{"compound": "FeAsO4", "space_group": "C2221", "method": "r2SCAN+U", "conventional cell volume (Z = 4) [Å³]": 386.4, "volume per atom [Å³]": 16.10}
{"compound": "fluorite-type Al2Pt", "method": "DFT-PBEsol", "conventional cell volume (12 atoms) [Å³]": 208.0, "volume per atom [Å³]": 17.33}
{"compound": "AlZrTaC3", "space_group": "C2", "method": "PW91", "conventional cell volume [Å³]": 138.0, "number of formula units Z": 2}
{"compound": "NaSbTe2", "space_group": "R-3m", "method": "DFT-r2SCAN", "conventional cell volume (hexagonal axes, Z = 3) [Å³]": 380.3}
{"compound": "Al2InPAs2", "space_group": "I-4m2, tetragonal", "method": "PET-MAD-S 1.6 (machine-learned potential)", "conventional cell volume (Z = 2) [Å³]": 285.3}
{"compound": "ScAlN2", "space_group": "R3m", "method": "PET-OMat-S (machine-learned potential)", "conventional cell volume (hexagonal axes, 12 atoms) [Å³]": 151.9}
{"compound": "elpasolite BiAgCs2Cl6", "method": "DFT (LDA)", "conventional cell volume [Å³]": 1152, "number of atoms in the cell": 40}
{"compound": "WZrMn2O8", "space_group": "Cmmm, orthorhombic", "method": "DFT-HSE06", "remark": "not the ground state", "conventional cell volume [Å³]": 277.4, "number of atoms in the cell": 24}
{"compound": "Fe4Co3", "space_group": "R-3m", "method": "DFT-r2SCAN", "conventional cell volume (hexagonal axes) [Å³]": 239.2, "number of atoms in the cell": 21, "volume per atom [Å³]": 11.39}
{"compound": "Cd3SeTe2", "space_group": "Imm2, orthorhombic", "method": "Stillinger-Weber (force field)", "conventional cell volume [Å³]": 381.2, "number of formula units Z": 2}
{"compound": "Heusler SnMnPd2", "method": "r2SCAN+rVV10", "conventional cell volume (Z = 4) [Å³]": 257.4}
{"compound": "ZnKSb", "space_group": "F-43m, cubic", "method": "DFT-PBEsol", "conventional cell volume [Å³]": 320.6, "number of atoms in the cell": 12}